Simulation summary

Task: estimate the r2SCAN+rVV10 result for Ba3Sn6As4S15 (R3m).
Answer: cell volume (hexagonal axes) 2211 Å³ and number of atoms in the cell 84

Task: estimate the r2SCAN meta-GGA result for SnHfZnMgO$_6$ (R3).
Answer: cell volume V (hexagonal axes, 30 atoms) 339.3 Å³

Q: What does r2SCAN+rVV10 give for SnBeAg$_2$Te$_4$ (I-42m)?
A: The volume of the conventional unit cell is 478.2 Å³, the number of atoms in the cell is 16 and the volume per atom is 29.89 Å³.

Task: estimate the r2SCAN meta-GGA result for Sn$_2$CdLi$_4$S$_7$ (Cc).
Answer: cell volume 1266 Å³ and number of formula units Z 4

Task: estimate the MACE-MPA-0 (machine-learned potential) result for NbHfCN (R3m).
Answer: unit cell volume (hexagonal axes) 138.3 Å³ and number of formula units Z 3

Q: What does DFT (PBEsol) give for ZnNiY$_2$O$_6$ (C2/m)?
A: The unit-cell volume (20 atoms) is 212.6 Å³.

Q: What does r2SCAN meta-GGA give for BaLaO2 (P-3m1)?
A: The unit cell volume is 179.0 Å³ and the number of formula units Z is 2.

Q: What does CHGNet 0.3.0 (machine-learned potential) give for NbPb$_2$LuO$_6$ (P4/mmm)?
A: The cell volume V is 146.6 Å³, the number of formula units Z is 1 and the volume per atom is 14.66 Å³.

Q: What does PBE+D3 give for Al$_3$Ga$_2$InN$_6$ (P31m)?
A: The volume of the conventional unit cell is 139.8 Å³, the number of formula units Z is 1 and the volume per atom is 11.65 Å³.

Q: What does DFT (PBE) give for tin carbide (SnC) (R3m)?
A: The unit cell volume (hexagonal axes, Z = 33) is 1085 Å³.

Q: What does MS2 give for SnCs$_2$P$_2$Se$_6$ (P2$_1$/c)?
A: The volume of the unit cell (44 atoms) is 1522 Å³.

Q: What does r2SCAN+rVV10 give for CdMg$_3$S$_4$ (Cmmm)?
A: The volume of the conventional unit cell is 291.2 Å³ and the number of formula units Z is 2.

Task: estimate the r2SCAN meta-GGA result for Sc$_3$Se (Cmcm).
Answer: unit-cell volume (16 atoms) 340.8 Å³

Task: estimate the PET-OMat-S (machine-learned potential) result for HfRuN2 (P-6m2).
Answer: unit cell volume (4 atoms) 44.14 Å³

Q: What does DFT (PBEsol) give for Al$_6$TaNb (Cmmm)?
A: The unit cell volume (16 atoms) is 249.9 Å³.

Q: What does N12 give for NaGeP (R3m)?
A: The unit cell volume (hexagonal axes) is 190.7 Å³ and the number of atoms in the cell is 9.

Q: What does r2SCAN meta-GGA give for Cu$_7$S$_3$Cl$_4$ (R3)?
A: The conventional cell volume (hexagonal axes, Z = 3) is 786.7 Å³ and the volume per atom is 18.73 Å³.

Task: estimate the DFT-LDA result for KRb2InF4 (Pm).
Answer: conventional cell volume 157.8 Å³ and number of atoms in the cell 8

Task: estimate the GFN1-xTB (tight binding) result for CuAu-ordered GaInP$_2$.
Answer: volume of the conventional unit cell 96.26 Å³ and number of atoms in the cell 4

Q: What does DFT (PBEsol) give for Zn$_2$CdBeSe$_4$ (Pmm2)?
A: The unit cell volume (Z = 1) is 177.5 Å³.

Task: estimate the DFT (PBEsol) result for Sb$_2$O$_2$S (Pnnm).
Answer: unit cell volume (10 atoms) 163.4 Å³ and volume per atom 16.34 Å³

Q: What does r2SCAN meta-GGA give for MgLa$_3$ (Pm-3m)?
A: The volume of the unit cell (Z = 1) is 135.7 Å³.

Task: estimate the PET-OMat-S (machine-learned potential) result for MgGa2Te4 (Aem2).
Answer: unit-cell volume (28 atoms) 934.7 Å³

Q: What does r2SCAN meta-GGA give for MoHf$_2$Ge$_2$ (P4/mbm)?
A: The volume of the conventional unit cell (10 atoms) is 173.2 Å³ and the volume per atom is 17.32 Å³.